First-principles data

crystal & method & remark & calculated Tauc gap [eV] & refractive index at 633 nm \\
\hline
a-La$_{0.53}$Al$_{0.31}$Ti$_{0.16}$O$_{1.58}$ & r2SCAN with HSE06's shift & a learned potential made the glass & 4.842 & 1.976 \\
amorphous Hf83Zr17 oxide & r2SCAN with HSE06's shift & a learned potential made the glass & 5.303 & 2.105 \\